DFT results

With r2SCAN+SOC, we obtain for tetragonal Ta₂Pb [I4/mmm] a cell volume V of 118.1 Å³ and a number of formula units Z of 2. With PET-OMat-S (machine-learned potential), we obtain for orthorhombic Sr₄Pt₃P [Pmm2] a cell volume V (8 atoms) of 218.7 Å³ and a volume per atom of 27.34 Å³. With optB86b-vdW, we obtain for cubic CrCu₃ [Pm3̄m] a cell volume V of 50.04 Å³ and a number of atoms in the cell of 4. Calculations on TeSeO4 [Ima2] with r²SCAN yield a cell volume V (24 atoms) of 377.8 Å³ and a volume per atom of 15.74 Å³. Calculations on hcp Pd [P63/mmc] with LDA yield a cell volume V of 28.49 Å³ and a number of atoms in the cell of 2. With GGA-PBEsol, we obtain for monoclinic calcium pyroniobate a cell volume V (Z = 4) of 552.2 Å³. Calculations on monoclinic MgTiGe₂O₇ [C2] with SevenNet-0 (machine-learned potential) yield a cell volume V of 264.4 Å³ and a number of formula units Z of 2. With SevenNet-l3i5 (machine-learned potential), we obtain for rhombohedral AgAsSe₂ [R3̄m] a cell volume V (hexagonal axes, Z = 3) of 263.4 Å³ and a volume per atom of 21.95 Å³. With GGA-PBEsol, we obtain for trigonal ditantalum carbide [P3̄m1] a cell volume V (12 atoms) of 164.0 Å³. With HSE12, we obtain for La2NiP [Pnma] a cell volume V of 377.2 Å³ and a number of atoms in the cell of 16. With r2SCAN+rVV10, we obtain for triclinic C₁₀H₁₆Ag₂I₄N₄ [P1̄] a cell volume V of 475.2 Å³, a number of atoms in the cell of 36 and a volume per atom of 13.20 Å³. With r²SCAN, we obtain for Li2Zn3P2H2 [R-3m] a cell volume V (hexagonal axes, 27 atoms) of 455.5 Å³. With r²SCAN, we obtain for orthorhombic Ga₃AlSbAs₃ [Amm2] a cell volume V (16 atoms) of 389.7 Å³. With GGA-PBEsol, we obtain for tetragonal lanthanum orthotantalate [P4̄m2] a cell volume V (Z = 1) of 73.80 Å³. Calculations on orthorhombic Nb₂WCrN₄ [Pmm2] with PET-OMat-S (machine-learned potential) yield a cell volume V (8 atoms) of 81.74 Å³. Calculations on orthorhombic SnPbGe₄Si₁₀ [Amm2] with optB88-vdW yield a cell volume V (Z = 2) of 746.1 Å³. With r²SCAN, we obtain for Cu2ZnGeSeS3 [Cm] a cell volume V (Z = 2) of 308.3 Å³. With AM05, we obtain for alpha-tungstia [P4/nmm] a cell volume V (Z = 2) of 112.4 Å³. With WC, we obtain for TiN [F-43m] a cell volume V (8 atoms) of 94.68 Å³. Calculations on rhombohedral strontium nitride chloride [R3̄m] with LAK yield a cell volume V (hexagonal axes) of 281.4 Å³ and a number of atoms in the cell of 12. Calculations on PbSi3Ge4 [Cm] with GGA-PBE yield a cell volume V (16 atoms) of 390.1 Å³ and a volume per atom of 24.38 Å³. Calculations on trigonal CsGaSbH [P3m1] with vdW-DF2 yield a cell volume V (4 atoms) of 126.7 Å³. With OFR2, we obtain for orthorhombic W₂Au [Cmme] a cell volume V (12 atoms) of 193.8 Å³ and a volume per atom of 16.15 Å³. With GGA-PBEsol, we obtain for tetragonal Ir₈PdPt [P4/m] a cell volume V of 141.8 Å³, a number of formula units Z of 1 and a volume per atom of 14.18 Å³.